DFT results

BaBe2CdH8 in P-3m1, #164 by HSE06 => calculated direct band gap 4.60 eV, bandgap calculated with spin–orbit coupling (SOC) 4.57 eV
CuZrF6 (copper(II) hexafluorozirconate) in P-1, #2 by HSE06 => calculated direct band gap 4.73 eV
C6H4CrErNO6 in P2_12_12_1, #19 by r2SCAN+rVV10 (remark: 4f levels left out) => calculated direct band gap 2.81 eV
Rb3Al2H9 in P63/mmc by HSE06 => calculated direct band gap 4.42 eV, bandgap calculated with spin–orbit coupling (SOC) 4.19 eV
ordered Rb0.5K0.5TlTe in P-3m1, #164 by HSE06 => calculated direct band gap 2.06 eV, bandgap calculated with spin–orbit coupling (SOC) 1.36 eV, calculated E_g^dir (with SOC) 1.41 eV
EuMg2Sb2 in P-3m1, #164, r2SCAN+rVV10 optimized structure by HSE06 => calculated direct band gap 1.75 eV
Na3Sr2F7 in I4/mmm by r2SCAN => calculated direct band gap 4.91 eV
CaZnPI in R-3m by HSE06 => calculated direct band gap 1.95 eV, bandgap calculated with spin–orbit coupling (SOC) 1.86 eV, calculated E_g^dir (with SOC) 1.86 eV
NaMg2In2Cl7 in C2/m, #12 by HSE06 => calculated direct band gap 4.17 eV, bandgap calculated with spin–orbit coupling (SOC) 4.14 eV
C5H6AgN3O2 in Fdd2, #43 by HSE06 => calculated direct band gap 3.04 eV, bandgap calculated with spin–orbit coupling (SOC) 3.03 eV
Y2VO5 in Pnma, #62 by HSE06 => calculated direct band gap 3.40 eV, bandgap calculated with spin–orbit coupling (SOC) 3.36 eV
Li2CdFeF6 in P1, #1 by HSE06 => calculated direct band gap 2.79 eV
Cu2HfSe3 in P2_1/m, #11 by HSE06 => calculated direct band gap 1.15 eV, bandgap calculated with spin–orbit coupling (SOC) 1.12 eV, calculated E_g^dir (with SOC) 1.15 eV
Li2B3O4N in Pm by HSE06 => calculated direct band gap 7.77 eV
Pb2ZnF6 in P4_2/ncm, #138 by HSE06 => calculated direct band gap 5.99 eV, bandgap calculated with spin–orbit coupling (SOC) 5.55 eV, calculated E_g^dir (with SOC) 5.64 eV
Cu3NbTe2S2 in Cmm2, #35 by HSE06 => calculated direct band gap 2.12 eV